First-principles data

- Co2NiCu in P-6m2: EAM (force field) unit cell volume (Z = 1) 45.06 Å³
- gamma-glycine (C2H5NO2): HSE06+D3 volume of the unit cell 229.8 Å³, number of atoms in the cell 30
- BaSrPt4 in F-43m: DFT (PBE) unit cell volume 504.7 Å³, number of formula units Z 4
- BaMg2Sb2 in P-3m1: PET-OMAD-S (machine-learned potential) volume of the conventional unit cell (5 atoms) 158.0 Å³
- LiAg7 in Fm-3m: DFT (LDA) unit-cell volume 504.5 Å³, number of atoms in the cell 32
- Au5Tl in Cmmm: HISS unit cell volume 222.6 Å³, number of atoms in the cell 12
- CdHgSSe in P3m1: DFT (PBE) unit cell volume 113.7 Å³, number of atoms in the cell 4, volume per atom 28.42 Å³
- Pt2CuAl in P4/mmm: DFT (r2SCAN) unit-cell volume 55.00 Å³, number of formula units Z 1, volume per atom 13.75 Å³
- SmAlH6 in R-3m: HSE06+D3 unit cell volume (hexagonal axes, 24 atoms) 203.5 Å³
- LaZrCo in P4/nmm: DFT (r2SCAN) unit-cell volume (6 atoms) 133.3 Å³, volume per atom 22.22 Å³
- Fe5Co2Pd3 in P4/mmm: DFT (PBE) volume of the unit cell 129.5 Å³, number of formula units Z 1
- zirconium mononitride in P63/mmc: vdW-DF-cx unit-cell volume (Z = 2) 49.66 Å³
- molybdenum hemicarbide in P-3m1: PET-MAD-S 1.6 (machine-learned potential) unit cell volume (3 atoms) 37.69 Å³
- ordered Hg0.75Zn0.25Se in Amm2: PBEsol+U volume of the conventional unit cell 435.8 Å³, number of atoms in the cell 16
- CrMoN2 in P-3m1: DFT (r2SCAN) unit-cell volume (Z = 1) 36.07 Å³
- Ra2TeF2 in I4/mmm: DFT (PBEsol) volume of the conventional unit cell 280.4 Å³, number of formula units Z 2, volume per atom 28.04 Å³
- RbYCdTe3 in Cmcm: r²SCAN+rVV10 unit-cell volume (Z = 4) 843.4 Å³
- Ca2IrPtZn in Cm: hybrid DFT (HSE06) volume of the unit cell (Z = 2) 207.3 Å³
- gray arsenic in R-3m: DFT (PBE) unit-cell volume (hexagonal axes) 135.5 Å³, number of atoms in the cell 6, volume per atom 22.58 Å³
- Al6N5P in R3: DFT (r2SCAN) cell volume V (hexagonal axes, 36 atoms) 422.3 Å³
- SrAg5 in F-43m: PET-OMat-S (machine-learned potential) cell volume (Z = 4) 515.2 Å³, volume per atom 21.47 Å³
- Ta3Sn in Pm-3n: DFT (r2SCAN) conventional cell volume (8 atoms) 148.2 Å³
- Sr4IrO6 in R-3c: r²SCAN+rVV10 cell volume (hexagonal axes, Z = 6) 964.9 Å³, volume per atom 14.62 Å³
- NiCrOF5 in P1: r²SCAN+U cell volume V 92.08 Å³, number of atoms in the cell 8
- Nb6Zn2MgIn3 in I4mm: DFT (PBEsol) unit cell volume (Z = 2) 423.3 Å³, volume per atom 17.64 Å³
- A-type yttrium(III) oxide in P-3m1: SevenNet-0 (machine-learned potential) unit cell volume (Z = 1) 69.57 Å³
- Cd3Zr in P4/mmm: SCAN+rVV10 unit cell volume 81.86 Å³, number of atoms in the cell 4, volume per atom 20.47 Å³
- Mg3Pd3In in R-3m: r²SCAN+SOC cell volume V (hexagonal axes, Z = 3) 381.0 Å³
- Ruddlesden-Popper K3Zn2F7: r²SCAN+D3(BJ)-ATM volume of the unit cell (Z = 2) 342.5 Å³
- CaLaBi in I4/mmm: DFT (r2SCAN) volume of the conventional unit cell (Z = 4) 403.3 Å³
- Ca4HfO6 in R-3c: DFT (PBE) unit cell volume (hexagonal axes, Z = 6) 927.3 Å³, volume per atom 14.05 Å³
- Hg3Ga3Te2SeI3 in P31m: rVV10 unit cell volume (Z = 1) 401.4 Å³